With r2SCAN, we obtain for Ni2MnTe3 (space group P6_3/mmc) a volume of 20.7 Å³ per atom.